Simulation summary

Task: estimate the r2SCAN+U result for BaCu3F12Na4 [Im-3, no. 204].
Answer: μ_0M_s 0.14 T

Q: What does DFT (r2SCAN) give for F6Fr2GaRb [Fm-3m, no. 225]?
A: The electron effective mass m_n* (density of states) is 0.40 m_0, the N_c at 300 K is 6.3e+18 per cm³, the energy separation to the next conduction band is 1.97 eV, the hole effective mass is 45 m_0 and the energy separation ΔE to the next valence band is 0.00 eV.

Task: estimate the DFT (LDA) result for Sb2Sc3Se [Immm, no. 71] (remark: doubtful: it includes the strain energy of another functional's geometry).
Answer: E_f -1.23 eV atom⁻¹

Task: estimate the DFT (r2SCAN) result for B2Mg2NbRh5 [P4/mbm, no. 127].
Answer: position of the reflectivity dip 570 nm and reflectivity at the dip 47 %

Task: estimate the r2SCAN+rVV10 result for TaLaOx glass (Ta:La = 89:11) (remark: a learned potential made the glass; this method failed its lab check; its conductivities tend to be low).
Answer: κ_AF(300 K) 0.636 W/(m·K) and 300 K thermal diffusivity 0.297 mm²/s

Q: What does r2SCAN+rVV10 give for K2LiNaTe2 [Ibam, no. 72]?
A: The E above hull is 16 meV/atom, the atomisation energy per atom is 2.82 eV atom⁻¹, the D_calc is 3.16 g/cm^3 and the formation energy E_f calculated with spin–orbit coupling (SOC) is -1.212 eV atom⁻¹.

Q: What does rev-vdW-DF2 give for Br2HfS2 [C2/m, no. 12] (+3% isotropic strain within the (001) plane)?
A: The atomic volume is 27.2 Å3/atom.

Q: What does HSE06+SOC give for electrons in rock-salt ScN [Fm-3m]?
A: The Seebeck coefficient (1e+18 cm⁻³ doping, 300 K) is -453 μV K⁻¹, the Seebeck coefficient (1e+19 cm⁻³ doping, 300 K) is -259 μV K⁻¹, the Seebeck coefficient (1e+20 cm⁻³ doping, 300 K) is -97 μV K⁻¹ and the Seebeck coefficient (1e+21 cm⁻³ doping, 300 K) is -24 μV K⁻¹.